First-principles data

Q: What does HSE06 with spin–orbit coupling give for CB electrons in chalcopyrite BeSnP₂?
A: The thermopower S with 1e+18 carriers/cm³ at room temperature is -465 μV/K, the thermopower S with 1e+19 carriers/cm³ at room temperature is -270 μV/K, the thermopower S with 1e+20 carriers/cm³ at room temperature is -101 μV/K and the thermopower S with 1e+21 carriers/cm³ at room temperature is -44 μV/K.

Task: estimate the r2SCAN meta-GGA result for orthorhombic Ti₆MoIr₅ in Cmmm.
Answer: ε″ (interband, 3 eV) 21 and ε″ (interband, 5 eV) 14

Q: What does r2SCAN+rVV10 give for monoclinic Sc₂In₃PuTe₆ in C2/m?
A: The electron effective mass m_n* (density of states) is 5.7 m0, the N_C (300 K) is 3.4e+20 cm^-3, the energy separation to the next conduction band of the same spin is 0.00 eV, the hole eff. mass is 1.1 m0, the hole density-of-states effective mass is 2.0 m0 and the valence band effective density of states N_v at room temperature is 7.2e+19 cm^-3.

Q: What does GGA-PBEsol give for Mg3TaNb2Pt6 in Cmmm?
A: The cell volume per atom is 15.6 Å³ per atom.

Task: estimate the r2SCAN meta-GGA result for orthorhombic BaMg₂Sn₄ in Immm.
Answer: ε″ (interband, 0.5 eV) 21, ε″ (interband, 0.75 eV) 14, ε″ (interband, 1 eV) 8.9, ε″ (interband, 1.25 eV) 11, ε″ (interband, 1.5 eV) 16 and ε″ (interband, 2 eV) 24

Q: What does r2SCAN+U give for monoclinic LaCuZnFeO₆ in Pc?
A: The ΔE_hull is 138 meV atom⁻¹ and the mass density is 6.29 g/cm³.

Q: What does r2SCAN+rVV10 give for KYbGeSe4 in P21?
A: The D(E_F) with spin-orbit interaction is 0.46 per eV per atom.

Q: What does r2SCAN meta-GGA give for tetragonal Tb₃Al₂ in P4₂/mnm?
A: The bulk modulus B is 61 GPa.

Task: estimate the r2SCAN meta-GGA result for orthorhombic Sc₂HfNi₄Si₄ in Immm.
Answer: average Bader charge of Sc 1.57 e, average Bader charge of Hf 1.61 e, average Bader charge of Ni -0.59 e and average Bader charge of Si -0.60 e

Q: What does r2SCAN with HSE06 band edges give for an oxygen-site vacancy in rhombohedral dysprosium oxyfluoride (DyOF) in R3̄m (remark: further charges may be stable)?
A: The ZPL position for hole capture by a center of charge +1 is 4.22 eV, the mean phonon energy E_ph for capture of a hole by the +1 charge state is 38 meV and the peak emission energy E_em for hole capture at charge +1 (if radiative) is 2.57 eV.

Q: What does r2SCAN+U+rVV10 give for rhombohedral Fr₂VI₆ in R3̄m?
A: The ε″ (interband, 0.5 eV) is 3.0, the ε″ (interband, 0.75 eV) is 0.95, the ε″ (interband, 1 eV) is 0.35, the ε″ (interband, 1.25 eV) is 0.97, the ε″ (interband, 1.5 eV) is 0.99 and the ε″ (interband, 2 eV) is 0.59.

Task: estimate the the study of adsorption in HSE06+D4 (starting from r2SCAN's structures) result for the (130) surface of Zr4InN2 in Cmcm.
Answer: energy of adsorption of hydrogen from D4-corrected HSE06 -1.50 eV, energy of adsorption of nitrogen from D4-corrected HSE06 -2.62 eV and HSE06+D4 adsorption energy difference (H minus N) 1.12 eV